formula; space group; method; result
InNaRb2O3; No. 67; DFT-HSE06; "calculated least direct gap 3.25 eV; calculated band gap with spin-orbit coupling 3.25 eV"
ZnHgSi2P4; No. 82; DFT-HSE06; "calculated least direct gap 2.24 eV; calculated band gap with spin-orbit coupling 2.20 eV"
Hg2SeBrCl; No. 12; DFT-HSE06; "calculated least direct gap 2.50 eV; calculated band gap with spin-orbit coupling 2.24 eV; calculated least direct gap with spin-orbit coupling 2.47 eV"
Bi2MnS4; C2/m; DFT-HSE06; "calculated least direct gap 2.10 eV; calculated band gap with spin-orbit coupling 1.31 eV"
BeLiH3; No. 2; DFT-HSE06; "calculated least direct gap 6.08 eV; calculated band gap with spin-orbit coupling 6.02 eV"
La2Si2As2P3H; P21; DFT-HSE06; calculated least direct gap 0.84 eV
FrBCl4; No. 31; DFT-HSE06; "calculated least direct gap 6.84 eV; calculated band gap with spin-orbit coupling 6.76 eV; calculated least direct gap with spin-orbit coupling 6.83 eV"
CaKBO3; No. 15; DFT-HSE06; calculated least direct gap 5.24 eV